Computed values

LiCrCl₂F [C2/c, no. 15] by r2SCAN+U (remark: the magnetic order is undecided) => total spin moment per formula unit 0.00 μB
Cu₇MgGe₈O₂₄ [P2/m, no. 10] by PBEsol => magnetic moment 1.00 μB per formula unit
TaNb2VO8 [C222] by PBEsol (remark: another spin order may be lower) => net magnetic moment 2.18 μB per formula unit
CuCr2S4 [Fd-3m] by r2SCAN => net moment 5.11 μB per formula unit